{"formula": "Sm2(CN2)3", "sg": "C2/m", "xc": "r2SCAN meta-GGA", "conventional cell volume [Å³]": 298.8, "number of atoms in the cell": 22}
{"formula": "Ag3Zn", "sg": "P4/mmm", "xc": "r2SCAN meta-GGA", "cell volume V (4 atoms) [Å³]": 65.64}
{"formula": "β-Zn2P2O7", "sg": "C2/m", "xc": "vdW-DF2", "conventional cell volume [Å³]": 254.0, "number of formula units Z": 2}
{"formula": "Ag2ZnPbS4", "sg": "I-4", "xc": "HSE06 hybrid DFT", "volume of the unit cell [Å³]": 383.4, "number of atoms in the cell": 16, "volume per atom [Å³]": 23.96}
{"formula": "iridium tetrafluoride (IrF4)", "sg": "Fdd2", "xc": "r2SCAN meta-GGA", "cell volume (40 atoms) [Å³]": 512.4}
{"formula": "MgSn2As2", "sg": "R-3m", "xc": "DFT (PBEsol)", "unit cell volume (hexagonal axes) [Å³]": 354.1, "number of atoms in the cell": 15, "volume per atom [Å³]": 23.61}
{"formula": "Sr2TiRuO6", "sg": "I4/m", "xc": "vdW-DF", "cell volume V (20 atoms) [Å³]": 254.1}
{"formula": "Cu2O", "sg": "Pn-3m", "xc": "DFT (PBE)", "volume of the conventional unit cell (6 atoms) [Å³]": 79.18}
{"formula": "In2AsN", "sg": "P4/mmm", "xc": "optB88-vdW", "volume of the conventional unit cell [Å³]": 77.35, "number of atoms in the cell": 4}
{"formula": "In5PAs4", "sg": "Imm2", "xc": "MACE-MPA-0 (machine-learned potential)", "unit-cell volume [Å³]": 580.3, "number of atoms in the cell": 20}
{"formula": "In3Ga3WO12", "sg": "R3", "xc": "DFT (PBE)", "unit cell volume (hexagonal axes, Z = 3) [Å³]": 670.7}
{"formula": "LaCoIrGe2", "sg": "I-4m2", "xc": "DFT (PBEsol)", "unit cell volume [Å³]": 175.1, "number of atoms in the cell": 10}